DFT results

At the rMS-RPBEl level, Cs4Au2PAs (Amm2) shows a ΔEf of -0.45 eV atom⁻¹.
At the DFT-r2SCAN level, Y2Ba2S5 (C2/m) shows a ΔEf of -2.39 eV atom⁻¹.
At the RPA@r2SCAN level, NbNaSe2 (P-6m2) shows a ΔEf of -1.18 eV atom⁻¹.
According to r2SCAN+U, Cu6BiO8Br (Fm-3m) has a ΔEf of -0.90 eV atom⁻¹.
At the r2SCAN+U level, VFeLaSrO6 (P1) shows a ΔEf of -2.88 eV atom⁻¹.
According to BLYP, Al3AuNi4 (P4/mmm) (remark: doubtful: it includes the strain energy of another functional's geometry) has a ΔEf of -0.47 eV atom⁻¹.
At the DFT-HSE06 level, ZnSr2I6 (C2/m) (remark: doubtful: it includes the strain energy of another functional's geometry) shows a ΔEf of -1.50 eV atom⁻¹.
At the DFT (LDA) level, Hf2S3Te (C2/m) (remark: doubtful: it includes the strain energy of another functional's geometry) shows a ΔEf of -1.46 eV atom⁻¹.
According to DFT-r2SCAN, PbCuHo (P6_3/mmc) has a ΔEf of -0.43 eV atom⁻¹.
According to PET-OMAD-S (machine-learned potential), Ti3Te (Cmcm) has a ΔEf of -0.39 eV atom⁻¹.
At the r2SCAN+rVV10 level, Rb4Ce3ThS8 (R-3m) shows a ΔEf of -2.08 eV atom⁻¹.
At the DFT (LDA) level, NiIrGeSi (Pmn2_1) (remark: doubtful: it includes the strain energy of another functional's geometry) shows a ΔEf of -0.53 eV atom⁻¹.
At the DFT-r2SCAN level, Pt3Gd5 (P6_3/mcm) shows a ΔEf of -0.98 eV atom⁻¹.
At the r2SCAN+rVV10 level, Hg2AgBS4 (Pmn2_1) shows a ΔEf of -0.28 eV atom⁻¹.
At the DFT-r2SCAN level, MgY2O4 (P2_1/m) shows a ΔEf of -3.53 eV atom⁻¹.
According to DFT-PBEsol, Hf5RhNi4 (P4/mmm) has a ΔEf of -0.51 eV atom⁻¹.
According to r2SCAN+SOC, Sn3ZnS4 (R-3m) (remark: doubtful: it includes the strain energy of another functional's geometry) has a ΔEf of -0.42 eV atom⁻¹.
At the PET-OMat-S (machine-learned potential) level, Sr2AuAs (Fm-3m) shows a ΔEf of -0.97 eV atom⁻¹.
At the DFT-r2SCAN level, La2RhIr3Sn4 (P-4m2) shows a ΔEf of -0.72 eV atom⁻¹.
According to DFT-r2SCAN, Ga2PdF6 (Fm-3m) has a ΔEf of -1.53 eV atom⁻¹.
At the DFT-r2SCAN level, KSrGeNbO6 (P4/nmm) shows a ΔEf of -2.62 eV atom⁻¹.
According to DFT-HSE06, Sr2As2O2Te3 (C2/m) has a ΔEf of -1.34 eV atom⁻¹.
At the DFT-r2SCAN level, L21 SnZrCo2 shows a ΔEf of -0.40 eV atom⁻¹.
According to DFT-r2SCAN, MoMnN (P4/nmm) has a ΔEf of -0.30 eV atom⁻¹.
At the DFT-r2SCAN level, PdIrHf2 (C2/m) shows a ΔEf of -0.89 eV atom⁻¹.
According to r2SCAN+rVV10, Cd3SeS2 (Fdd2) has a ΔEf of -0.76 eV atom⁻¹.
According to DFT-r2SCAN, Ga2Ni9Ge (P4/mmm) has a ΔEf of -0.27 eV atom⁻¹.
According to DFT-r2SCAN, Cu3B6O12·H2O (Fdd2) has a ΔEf of -1.94 eV atom⁻¹.
At the r2SCAN+rVV10 level, Rb3Y2PaS6 (C2/m) shows a ΔEf of -2.01 eV atom⁻¹.
According to PET-MAD-S 1.6 (machine-learned potential), Mo5Ti (C2/m) has a ΔEf of -0.13 eV atom⁻¹.
At the DFT-r2SCAN level, BiAgTi4 (Cmmm) shows a ΔEf of -0.09 eV atom⁻¹.
According to DFT-r2SCAN, Ga6PdLa (P4/mmm) has a ΔEf of -0.58 eV atom⁻¹.